Computed values

1. SrMnRhO6 (P312): DFT (r2SCAN) energy of formation -1.70 eV/atom
2. tetragonal AlPd5Co2S2 (I4/mmm, no. 139), double counting: fixed, bands: pbesol, kelvin: 600: PBEsol+DMFT at 600 K with a fixed double counting magnetic ions' share of the states at the poorer edge of the gap by DMFT, taken as 0 if there is no gap or a wide band sets it 0.00 %
3. trigonal In4Sc2O9 (P-3c1, no. 165), hole transport: HSE06+SOC Seebeck coefficient at 600 K (doping 1e+18 per cm³) 767 μV/K, Seebeck coefficient at 600 K (doping 1e+19 per cm³) 569 μV/K, Seebeck coefficient at 600 K (doping 1e+20 per cm³) 373 μV/K, Seebeck coefficient at 600 K (doping 1e+21 per cm³) 191 μV/K
4. orthorhombic PbInBa (Pnma, no. 62): DFT (r2SCAN) net moment 0.00 μB/atom
5. cubic YSrB12 (Fm-3m, no. 225): DFT (r2SCAN) nearest neighbours (B–B) 1.66 Å, nearest neighbours (Sr–B) 3.04 Å, nearest neighbours (Y–B) 3.04 Å
6. tetragonal AgSc2Ge2 (P4/mbm, no. 127): DFT (r2SCAN) shear modulus 58.3 GPa, Young's modulus 146 GPa, Poisson ratio 0.25, density 6.09 g/cm³, hydrostatic bulk modulus 97.0 GPa, universal anisotropy index 0.26
7. Fe6CSi2 (P-62m), spins ferromagnetic: hybrid DFT (HSE06) volume 10.9 Å³/atom
8. monoclinic ZnNaRbS2 (C2/c, no. 15): hybrid DFT (HSE06) calculated band gap 3.52 eV
9. tetragonal AlTiRu2 (P4/mmm, no. 123): DFT (r2SCAN) field gradient's asymmetry (Al) 0.00, quadrupole coupling size (Al) 2.76 MHz, highest NQR line (Al) 0.827 MHz
10. trigonal Sn3Cu2 (P-3m1, no. 164): hybrid DFT (HSE06) lowest optical phonon at the zone centre (negative if imaginary) 52.51 cm⁻¹
11. hexagonal CdS(0001)A with a CaMg2Bi2(0001) overlayer: r2SCAN+rVV10 work of separation 0.86 J/m², shortest distance across 2.41 Å
12. rhombohedral Al6Au12Cu (R-3, no. 148): DFT (r2SCAN) interband ε2 (3 eV) 8.7, interband ε2 (5 eV) 5.1
13. tetragonal V2Ti (I4/mmm, no. 139), (001) surface plane: DFT (PBEsol) surface energy 2.08 J/m2
14. rhombohedral Pd7Mg5Li17Ge7Te4 (R3m, no. 160): r2SCAN+rVV10 energy of formation -0.71 eV/atom
15. orthorhombic In2CuKSe4 (Cmcm, no. 63), (011) surface plane: r2SCAN+rVV10 (remark: perhaps lowered by a distortion) surface energy 0.41 J/m2
16. triclinic C8H9N3O (P-1, no. 2): r2SCAN+rVV10 elastic constant (C44) 9.7 GPa, elastic constant (C55) 4.0 GPa, elastic constant (C66) 3.6 GPa, elastic constant (C14) -0.3 GPa, elastic constant (C15) -1.6 GPa, elastic constant (C16) -2.5 GPa
17. orthorhombic ZnNbHf (Amm2, no. 38): DFT (r2SCAN) states at the Fermi level 0.87 per eV per atom
18. Sr3VO5 (P4/ncc): hybrid DFT (HSE06) (remark: the magnetic order is undecided) net moment 0.11 μB/atom
19. AgZnIn10S16 (P-4m2): DFT (r2SCAN) nearest neighbours (Zn–S) 2.38 Å, nearest neighbours (In–S) 2.53 Å, nearest neighbours (Ag–S) 2.55 Å
20. BiSe2 (C2/m): r2SCAN+SOC (remark: The undoped crystal's own electrons and holes change the coefficient by 10 μV/K or more up to 10¹⁹ per cm³ at 600 K and up to 10²⁰ at 900 K, and the second set's often at heavier doping and lower temperature too. Those values, of which some even have their sign reversed, hang on the gap, and on giving electrons and holes the same relaxation time. r2SCAN usually makes a gap too narrow. HSE06 gives these bands a gap of 0.45 eV) undoped conductivity over relaxation time (300 K) 0.0060 ×10¹⁸ per Ω m s, undoped conductivity over relaxation time (600 K) 0.33 ×10¹⁸ per Ω m s, undoped conductivity over relaxation time (900 K) 1.5 ×10¹⁸ per Ω m s
21. orthorhombic EuP6N12H4 (Fmm2, no. 42): DFT (r2SCAN) electrons per atom (filled shells, Eu 5d) 0.8, band centre from the valence band top (filled shells, Eu 5d) -6.03 eV, electrons per atom (filled shells, Eu 4f) 7.0, band centre from the valence band top (filled shells, Eu 4f) -0.05 eV, electrons per atom (filled shells, P 3p) 1.2, band centre from the valence band top (filled shells, P 3p) -10.16 eV
22. Si(111) with a PdSb2(100) overlayer: r2SCAN+rVV10 shortest distance across 2.49 Å
23. orthorhombic Nb2TaGe6 (C222, no. 21), (001) surface plane, 13.5 Å thick layer: DFT (PBEsol) work function 4.26 eV
24. CsPd2F6 (Fd-3m): DFT (r2SCAN) Curie temperature 137 K, mean field temperature 237 K, Curie Weiss temperature 237 K, magnon bandwidth 124 meV
25. triclinic ZnAgF5 (P-1, no. 2): r2SCAN shifted to the HSE06 gap refractive index at 589 nm (at 38° from b) 1.65, refractive index at 589 nm (at 46° from a) 2.11, refractive index at 589 nm (at 44° from a) 2.48
26. BaIrRhCu (R3m), Ru substituting for Ir, 1 in 8: DFT (PBEsol) (remark: doubtful) net spin moment of the cell 5.104 μB
27. trigonal Cu14BaO8 (P3121, no. 152): r2SCANh volume 14.0 Å³/atom
28. BaCa3Zn2 (C2/m): DFT (r2SCAN) nearest neighbours (Zn–Zn) 2.56 Å, nearest neighbours (Ca–Zn) 3.04 Å, nearest neighbours (Ba–Zn) 3.39 Å
29. CaScSb (P4/nmm): r2SCAN+rVV10 field gradient Vzz (Ca) -2.02 ×10²¹ V/m², field gradient's asymmetry (Ca) 0.33, quadrupole coupling size (Ca) 1.99 MHz, highest NQR line (Ca) 0.422 MHz, field gradient Vzz (Sc) -1.52 ×10²¹ V/m², field gradient's asymmetry (Sc) 0.87
30. SrYScTe4 (P2/m): PET-OMAD-S (machine-learned potential) lowest optical phonon at the zone centre (negative if imaginary) 46.57 cm⁻¹
31. orthorhombic germanium monosulfide (Pnma, no. 62), hole transport: HSE06+SOC highest power factor over relaxation time (with a coefficient of at least 100 microvolt per K, 300 K) 8.7 ×10¹⁰ W/(m K² s)
32. C20H14Br4N6O6 (P-1): r2SCAN+rVV10 nearest neighbours (C–Br) 1.88 Å